{"formula": "ordered MgSn0.5Si0.5N2(100) surface", "sg": "No. 82", "case": "4.7 Å thick film", "xc": "DFT (LDA)", "remark": "doubtful: it includes the strain energy of another functional's geometry", "surface energy σ [J/m^2]": 1.77}
{"formula": "beta-cristobalite SiO2(110) surface", "sg": "No. 122", "case": "8.9 Å thick film", "xc": "revPBE+D3(BJ)", "remark": "doubtful: it includes the strain energy of another functional's geometry", "surface energy σ [J/m^2]": 1.94, "measured": "SiO2 (amorphous): mean surface energy 0.259 J/m² (296 K, surface enthalpy, dried precipitated silica gel, heat of solution calorimetry)"}
{"formula": "TaSiAs", "sg": "P4/nmm", "case": "(001) surface", "xc": "r2SCAN+rVV10", "surface energy σ [J/m^2]": 1.20}
{"formula": "ordered Hf0.5Zr0.5N(11-20) surface", "sg": "No. 187", "case": "9.5 Å thick film", "xc": "PET-OMat-S (machine-learned potential)", "surface energy σ [J/m^2]": 1.93}
{"formula": "BaAuAs(10-12) surface", "sg": "No. 194", "xc": "r2SCAN+rVV10", "surface energy σ [J/m^2]": 0.77}
{"formula": "ordered Sc0.5Ga0.5N(11-20) surface", "sg": "No. 156", "case": "8.5 Å thick film", "xc": "DFT-PBE", "surface energy σ [J/m^2]": 1.29}
{"formula": "NaCrSe2(11-20) surface", "sg": "No. 166", "case": "7.4 Å thick film", "xc": "r2SCAN+rVV10", "remark": "doubtful: it includes the strain energy of another functional's geometry", "surface energy σ [J/m^2]": 0.89}
{"formula": "Ta2WSi6(001) surface", "sg": "No. 21", "case": "6.5 Å thick film", "xc": "DFT-PBE", "remark": "doubtful: it includes the strain energy of another functional's geometry", "surface energy σ [J/m^2]": 2.20}
{"formula": "Hf3Ge2", "sg": "P4/mbm", "case": "(100) surface, 10.6 Å film", "xc": "DFT-PBEsol", "surface energy σ [J/m^2]": 2.38}
{"formula": "NaAlGe(100) surface", "sg": "No. 129", "case": "4.2 Å thick film", "xc": "MACE-MPA-0 (machine-learned potential)", "surface energy σ [J/m^2]": 0.61}
{"formula": "Al(001) surface", "case": "4.0 Å thick film", "xc": "DFT-PBE", "surface energy σ [J/m^2]": 1.02, "measured": "Al (fcc, Fm-3m): mean surface energy 1.169 J/m² (polycrystal, ultrasonic measurement)"}
{"formula": "L11 PtCu(10-10) surface", "case": "5.5 Å thick film", "xc": "DFT-PBE", "surface energy σ [J/m^2]": 1.79}
{"formula": "PtPdSi2(010) surface", "sg": "No. 26", "case": "6.1 Å thick film", "xc": "SevenNet-0 (machine-learned potential)", "surface energy σ [J/m^2]": 1.34}
{"formula": "ordered AlSe0.5S0.5(100) surface", "sg": "No. 31", "case": "7.5 Å thick film", "xc": "DFT-r2SCAN", "remark": "doubtful: it includes the strain energy of another functional's geometry", "surface energy σ [J/m^2]": 0.65}
{"formula": "CsAu4Sn4(0001) surface", "sg": "No. 156", "xc": "DFT-PBE", "surface energy σ [J/m^2]": 0.26}
{"formula": "rock-salt NaF", "sg": "Fm-3m", "case": "(100) surface", "xc": "DFT-r2SCAN", "surface energy σ [J/m^2]": 0.36}